Computed values

| formula | symmetry | theory | density of electronic states at εF [per eV per atom] |
|---|---|---|---|
| Ba3IrC4 | C2/m, No. 12 | r2SCAN | 0.35 |
| La4Cu3Sb8 | I-42m, No. 121 | r²SCAN+rVV10 | 0.34 |
| Ti10Al3Sb3 | P-62m, No. 189 | r2SCAN | 0.62 |
| HfTaCAs | P-6m2 | r2SCAN | 0.15 |
| Pt2AgIn2 | P4/mbm, No. 127 | r2SCAN | 0.30 |
| La2Pd5Al3 | Ibam, No. 72 | r2SCAN | 0.53 |
| Mg3Ga7 | C2/m | r2SCAN | 0.33 |
| SrAgGaGe2 | I-4m2, No. 119 | r2SCAN | 0.18 |